1. La3SbAs2 [Immm]: r2SCAN+rVV10 colour parameter L* 64, CIELAB a* 2, b* coordinate in CIELAB colour space -2, CIELAB chroma C* 3
2. Y8Sn3AsTe4 [R-3m]: r2SCAN+rVV10 resistivity × MFP, worst axis 46.2 ×10⁻¹⁶ Ω m²
3. CuSO4 [P2_1/m], for T = 300 K: r2SCAN+rVV10 median vg of heat-carrying phonons along the κ_max direction 1.9 km s⁻¹, median lifetime of heat-carrying phonons along the direction of highest thermal conductivity 3.2 ps
4. Y5Ni2Te [Fmmm], neutral interstitial Te (Te_i), 32-site supercell, all Δμ = 0 relative to the elemental phases: PBEsol (remark: doubtful: it relaxed to a cell whose proportions differ from the given one's by over 8%) E_f -0.58 eV